Simulation summary

F$_6$Mg$_2$Mn (space group P4$_2$/mnm, no. 136), temperature: 300
functional: Boltzmann equation in PET-OMat, on a structure that the potential relaxed and DFT didn't
remark: without scattering by spins
lattice thermal conductivity along b at 300 K by the Boltzmann equation in a learned potential: 7.57 W/(m K)
lattice thermal conductivity along c at 300 K by the Boltzmann equation in a learned potential: 8.07 W/(m K)